Calculated properties

According to r2SCAN shifted to the HSE06 gap, Sr2RuH6 in Fm-3m has a long-wavelength refractive index of 2.01, an ε_∞ of 4.03, an index of refraction at 589 nm of 2.06, a ν_d of 27, an energy at which direct absorption first reaches 1 per micrometre of 4.17 eV and a calculated onset energy in excess of the band gap E_g of 0.52 eV. According to r2SCAN shifted to the HSE06 gap, Li2BeH4 in I-42m has a long-wavelength refractive index of 1.65, an ε_∞ of 2.72, an index of refraction at 589 nm of 1.68, a double refraction at long wavelengths of 0.022, a birefringence at a wavelength of 589 nm of 0.025 and a ν_d of 31. At the r2SCAN+rVV10 shifted to the HSE06 gap level, the potassium lead lanthanum chloride KPb2LaCl8 in #47 shows a long-wavelength refractive index of 1.94, an ε_∞ of 3.76, an index of refraction at 589 nm of 1.99, a double refraction at long wavelengths of 0.014, a birefringence at a wavelength of 589 nm of 0.016 and a ν_d of 25. At the r2SCAN+U shifted to the HSE06 gap level, Li4PbCoO6 in C2 shows a long-wavelength refractive index of 2.25, an ε_∞ of 5.05, an index of refraction at 589 nm of 2.40, a double refraction at long wavelengths of 0.147, a birefringence at a wavelength of 589 nm of 0.184 and a ν_d of 9.3. According to r2SCAN+rVV10 shifted to the HSE06 gap, K3La2AcTe6 in C2/m has a long-wavelength refractive index of 2.41, an ε_∞ of 5.80, an index of refraction at 589 nm of 2.67, a double refraction at long wavelengths of 0.143, a birefringence at a wavelength of 589 nm of 0.231 and an energy at which direct absorption first reaches 1 per micrometre of 2.81 eV. At the r2SCAN shifted to the HSE06 gap level, NaMoO2(AsO4) in #29 shows a long-wavelength refractive index of 1.89, an ε_∞ of 3.58, an index of refraction at 589 nm of 1.94, a double refraction at long wavelengths of 0.110, a birefringence at a wavelength of 589 nm of 0.115 and a ν_d of 25. According to r2SCAN+rVV10 shifted to the HSE06 gap, FrBrCl3 in #1 has a long-wavelength refractive index of 1.93, an ε_∞ of 3.74, an index of refraction at 589 nm of 2.04, a double refraction at long wavelengths of 0.658, a birefringence at a wavelength of 589 nm of 0.811 and a ν_d of 11. According to r2SCAN shifted to the HSE06 gap, the strontium bismuth palladium oxide SrBi2PdO6 in #146 has a long-wavelength refractive index of 2.54, an ε_∞ of 6.44, an index of refraction at 589 nm of 2.83, a double refraction at long wavelengths of 0.098, a birefringence at a wavelength of 589 nm of 0.175 and an energy at which direct absorption first reaches 1 per micrometre of 2.30 eV. At the r2SCAN shifted to the HSE06 gap level, Rb2USi4O12 in P-1 shows a long-wavelength refractive index of 1.59, an ε_∞ of 2.54, an index of refraction at 589 nm of 1.61, a double refraction at long wavelengths of 0.058, a birefringence at a wavelength of 589 nm of 0.057 and a ν_d of 57. At the r2SCAN shifted to the HSE06 gap level, RbLiZrS3 in Cmcm shows a long-wavelength refractive index of 2.39, an ε_∞ of 5.73, an index of refraction at 589 nm of 2.65, a double refraction at long wavelengths of 0.276, a birefringence at a wavelength of 589 nm of 0.480 and an energy at which direct absorption first reaches 1 per micrometre of 2.47 eV. At the r2SCAN+rVV10 shifted to the HSE06 gap level, the cesium cobalt palladium selenide Cs2CoPd2Se4 in #69 shows a long-wavelength refractive index of 2.59, an ε_∞ of 6.70, an index of refraction at 589 nm of 3.20, a double refraction at long wavelengths of 0.184, a birefringence at a wavelength of 589 nm of 0.631 and an energy at which direct absorption first reaches 1 per micrometre of 2.11 eV. According to r2SCAN+U+rVV10 shifted to the HSE06 gap, the cadmium tungsten fluoride CdWF6 in #12 has a long-wavelength refractive index of 1.63, an ε_∞ of 2.66, an index of refraction at 589 nm of 1.66, a double refraction at long wavelengths of 0.090, a birefringence at a wavelength of 589 nm of 0.103 and an energy at which direct absorption first reaches 1 per micrometre of 2.56 eV. According to r2SCAN+U shifted to the HSE06 gap, Li6CoCl8 Suzuki phase has a long-wavelength refractive index of 1.72, an ε_∞ of 2.96, an index of refraction at 589 nm of 1.74, a ν_d of 49, an energy at which direct absorption first reaches 1 per micrometre of 5.06 eV and a calculated onset energy in excess of the band gap E_g of 0.65 eV. At the r2SCAN+rVV10 shifted to the HSE06 gap level, C16H16N6O8 in C2 shows a long-wavelength refractive index of 1.76, an ε_∞ of 3.11, an index of refraction at 589 nm of 1.81, a double refraction at long wavelengths of 0.331, a birefringence at a wavelength of 589 nm of 0.383 and a ν_d of 21. According to r2SCAN+rVV10 shifted to the HSE06 gap, the rubidium lutetium nickel sulfide RbLuNiS3 in #11 has a long-wavelength refractive index of 2.49, an ε_∞ of 6.18, an index of refraction at 589 nm of 4.10, a double refraction at long wavelengths of 0.780, a birefringence at a wavelength of 589 nm of 3.872 and an energy at which direct absorption first reaches 1 per micrometre of 1.85 eV. At the r2SCAN shifted to the HSE06 gap level, the potassium barium osmium oxide K2BaOsO5 in #71 shows a long-wavelength refractive index of 2.27, an ε_∞ of 5.14, an index of refraction at 589 nm of 2.81, a double refraction at long wavelengths of 0.357, a birefringence at a wavelength of 589 nm of 1.428 and an energy at which direct absorption first reaches 1 per micrometre of 1.52 eV.